{"compound": "Rb3SbTe3", "space_group": "R3m", "method": "B3PW91", "calculated Eg (direct) [eV]": 2.164}